Crystal, Space group, System, Theory, Work of adhesion to the GaN(10−10) surface from r2SCAN with the rVV10 van der Waals correction [J/m2], "Ratio of work of adhesion to work of cohesion for the interface with GaN(10−10) (DFT, r2SCAN+rVV10)"
Pt2InSn, No. 187, partner: GaN(10-10), r2SCAN+rVV10, 1.71, 0.66